DFT results

Calculations on monoclinic AlGd2Ge2 [C2/c] with DFT (r2SCAN) yield a bulk modulus B of 82 GPa. Calculations on cubic As3Gd4 [I-43d] with r2SCAN+rVV10 yield a bulk modulus B of 80 GPa. Calculations on MgTa2N4 [Cmcm] with DFT (r2SCAN) yield a bulk modulus B of 218 GPa. With DFT (r2SCAN), we obtain for tetragonal InLa6Sc [P4/mmm] a bulk modulus B of 31 GPa. Calculations on tetragonal AlCr2 [I4/mmm] with DFT (r2SCAN) yield a bulk modulus B of 119 GPa. Calculations on tetragonal GePd8S [P-4] with r2SCAN+rVV10 yield a bulk modulus B of 171 GPa. Calculations on GdPSeS3 [P21/m] with r2SCAN+rVV10 yield a bulk modulus B of 27 GPa. Calculations on hexagonal BaO6SiTe [P-6c2] with DFT (PBEsol) yield a bulk modulus B of 112 GPa. Calculations on cubic Ag3F12KMg4 [Im-3] with DFT (r2SCAN) yield a bulk modulus B of 91 GPa. With DFT (r2SCAN), we obtain for tetragonal BaFe2O3 [I41/amd] a bulk modulus B of 97 GPa. Calculations on monoclinic GaLaSe2 [Cm] with r2SCAN+rVV10 yield a bulk modulus B of 62 GPa. With r2SCAN+U, we obtain for CaTa4O11 [P6322] a bulk modulus B of 189 GPa.